Calculations on Cu3CaK2F12 (space group C2/m) with DFT-r2SCAN yield a magnetic moment of 1.41 μB per formula unit.
Calculations on MgCu2SiTe3S (space group Cm) with DFT-HSE06 yield a net magnetic moment of 0.00 μB/formula unit.
Calculations on VCrGeC (space group P-3m1) with DFT-PBEsol yield a magnetic moment per formula unit of 0.00 μB.
With r²SCAN+rVV10, we obtain for MnGa2S2Se2 (space group P1) (remark: other calculations of this phase find no net moment) a total spin moment per formula unit of 5.00 μB.
Calculations on Al7Ti3 (space group C2/m) with DFT-r2SCAN yield a total magnetic moment of 0.00 μB/formula unit.
With DFT-r2SCAN, we obtain for TiCo2Si (space group P4/mmm) a magnetic moment of 2.07 μB/formula unit.
With r²SCAN+U+rVV10, we obtain for α-GaCuO2 a net magnetic moment per f.u. of 0.00 Bohr magnetons.
Calculations on Sn2Al2O7 (space group C2/c) with DFT-r2SCAN yield a net moment per formula unit of 0.00 μB.
With DFT-r2SCAN, we obtain for ScSrLiAs2 (space group I-4m2) a total magnetic moment of 0.00 μB/formula unit.
Calculations on Ga2CuAsSe2 (space group I-4m2) with DFT-r2SCAN yield a total magnetic moment of 0.00 μB per formula unit.
Calculations on EuYBiAuO6 (space group P-1) with DFT-r2SCAN (remark: the magnetic order is undecided) yield a total spin moment of 6.04 μB/formula unit.
Calculations on MnCs2At4 (space group I-42m) with r²SCAN+rVV10 (remark: the magnetic order is undecided) yield a magnetic moment of 5.00 μB per formula unit.
With DFT-HSE06, we obtain for Mn6SiGe2 (space group P-62m) (remark: another spin order may be lower) a net magnetic moment of 22.67 μB/formula unit.
With r²SCAN+rVV10, we obtain for NpIn3Br7 (space group Cm) a total magnetic moment per formula unit of 3.00 μB.
With DFT-r2SCAN, we obtain for PtSr5C2S2 (space group Pmmm) a total spin moment of 0.00 μB/formula unit.
With r²SCAN+rVV10, we obtain for Cs2P3 (space group Fmmm) a magnetic moment of 0.00 μB per formula unit.
Calculations on Bi2MnFeO6 (space group R3) with DFT-r2SCAN (remark: another spin order may be lower) yield a magnetic moment of 1.0 μB/formula unit.
Calculations on FeSr2TeO6 (space group Fm-3m) with DFT-PBEsol (remark: another spin order may be lower) yield a net moment of 4.12 μB/formula unit.
Calculations on ScGdS3 (space group Pnma) with revPBE+D3 (remark: in its own antiferromagnetic order) yield a magnetic moment per formula unit of 0.00 μB.
With DFT-r2SCAN, we obtain for Ir2Th (space group I-42d) a net magnetic moment of 0.00 μB/formula unit.
Calculations on LiBH4 (space group Ama2) with DFT-r2SCAN yield a magnetic moment of 0.00 μB per formula unit.
Calculations on rhombohedral perovskite CrLaO3 with DFT-PBEsol yield a magnetic moment per formula unit of 0.00 μB.
With DFT-r2SCAN, we obtain for Fe4Hf5Sc (space group P4/mmm) a total magnetic moment of 3.29 μB per formula unit.
Calculations on Zn2Cd2Te3Se (space group C2) with DFT-HSE06 yield a total magnetic moment of 0.00 μB/formula unit.
Calculations on Na2SeO4 (space group Fddd) with r²SCAN+rVV10 yield a magnetic moment per formula unit of 0.00 μB.
Calculations on Ti8CN3 (space group C2/m) with DFT-r2SCAN (remark: the magnetic order is undecided) yield a total spin moment of 2.33 μB/formula unit.
With DFT-r2SCAN, we obtain for Zr2Sr3O7 (space group I4/mmm) a magnetic moment of 0.00 μB per formula unit.
With DFT-r2SCAN, we obtain for CrFe2K2Se4 (space group C2/m) a net magnetic moment of 0.00 μB per formula unit.
With r²SCAN+rVV10, we obtain for Sn4Te3S (space group R3m) a net magnetic moment per f.u. of 0.00 Bohr magnetons.
Calculations on VO (space group P6_3/mmc) with DFT-HSE06 yield a net magnetic moment of 2.0 μB per formula unit.
Calculations on Pt4BiSr4O11 (space group P-1) with DFT-r2SCAN yield a total magnetic moment of 0.00 μB/formula unit.
Calculations on MnFeS2 (space group P-4m2) with rVV10 (remark: doubtful) yield a magnetic moment of 0.97 μB per formula unit.